| crystal | symmetry | method | volume of the conventional unit cell [Å³] | number of atoms in the cell |
|---|---|---|---|---|
| Cu4(NH3)(CN2)2 | P63mc, hexagonal | DFT (r2SCAN) | 299.0 | 28 |